DFT results

| compound | space group | system | method | remark | formation energy [eV per atom] |
|---|---|---|---|---|---|
| K6MnF8 | Fm-3m | - | r²SCAN+U | - | -3.0 |
| GdAl0.25Ti0.75O3 | Pnma | random alloy | r²SCAN+U | - | -3.6 |
| Sb0.75Ga1.25O3 | C2/m | random alloy | r2SCAN meta-GGA | The cell didn't keep the structure that is given, since its atoms moved up to 1.7 Å from their sites, so its values are those of a distorted form | -1.7 |
| Co4Pt5Zn | P4/mmm | - | r2SCAN meta-GGA | doubtful: it includes the strain energy of another functional's geometry | -0.2 |
| ZnPtO2 | R-3m | - | r2SCAN meta-GGA | - | -0.9 |
| CdZn2P2O8 | P-1 | - | r2SCAN meta-GGA | - | -2.1 |
| Ba3In2Sn4 | C2/m | - | r2SCAN meta-GGA | - | -0.7 |
| Sb4TeSe5 | Cm | - | BEEF-vdW | - | -0.2 |
| Li2VF5·H2O | P-1 | - | r²SCAN+U | - | -2.6 |
| CaIrGaAl | R3m | - | r2SCAN meta-GGA | - | -0.7 |
| Au2PdSc3 | P4/mmm | - | r2SCAN meta-GGA | - | -0.9 |
| RhScLiSb | F-43m | - | AM05 | - | -0.9 |